BeGeN2 in Pna21 by a search for surface states (r2SCAN) (remark: may differ on a face or cut of like energy) -> calculated part of the gap that surface states fill 1.11 eV, calculated reach of filled surface states into the gap 0.15 eV, calculated reach of empty surface states into the gap 0.95 eV